| Crystal | Space group | Theory | E_ST (hole) [eV] | Position of the hole polaron level relative to the valence band edge [eV] |
|---|---|---|---|---|
| BaMg(SeO3)2 | P21/c | r2SCAN+rVV10 | 0.621 | 1.65 |
| α-PbO2-type GeO2 | - | DFT (r2SCAN) | 0.62 | 1.77 |